Calculated properties

Formula; Space group; Functional; Result
CaF2-type CoSi2; -; r2SCAN; unit cell volume (Z = 4) 149.9 Å³
Hf2Ti4C3N3; Cm, no. 8; r2SCAN; unit cell volume (24 atoms) 254.1 Å³
U3ZrN4Se2; P-3m1, no. 164; r2SCAN; unit cell volume (Z = 2) 348.6 Å³
LiAg3C2O6; P1, no. 1; PBEsol; "unit cell volume (12 atoms) 143.0 Å³; volume per atom 11.91 Å³"
BaSn2P2; R-3m, no. 166; r2SCAN; unit cell volume (hexagonal axes, Z = 3) 418.1 Å³
Mo4S2TeSe5; Pm; SCAN+rVV10; "unit cell volume 247.1 Å³; number of formula units Z 1"
Ba2WS5; Cmcm; r2SCAN; "unit cell volume 879.7 Å³; number of atoms in the cell 32"
Ca3NbO5; P21/c; r2SCAN; unit cell volume (Z = 8) 946.1 Å³
CoPt2Cu2Al; Fmm2, no. 42; PET-OMat-S (machine-learned potential); "unit cell volume (Z = 4) 334.6 Å³; volume per atom 13.94 Å³"
Pb4SSe2Te; Cm, no. 8; rev-vdW-DF2; "unit cell volume 473.0 Å³; number of formula units Z 2"
PdCoO2 delafossite; -; MACE-MPA-0 (machine-learned potential); unit cell volume (hexagonal axes, Z = 3) 131.9 Å³
Hg3SSeTe; P3m1; PBEsol; "unit cell volume 177.8 Å³; number of atoms in the cell 6; volume per atom 29.63 Å³"
La3AlC; Pm-3m; PET-OMat-S (machine-learned potential); "unit cell volume 140.5 Å³; number of formula units Z 1; volume per atom 28.10 Å³"
HgZnSeTe; P3m1, no. 156; PW91+U; "unit cell volume 119.3 Å³; number of atoms in the cell 4"
TiTe3; Cmcm; rev-vdW-DF2; "unit cell volume 417.3 Å³; number of formula units Z 4; volume per atom 26.08 Å³"
V6O13; Cm; r2SCAN; unit cell volume (Z = 2) 470.1 Å³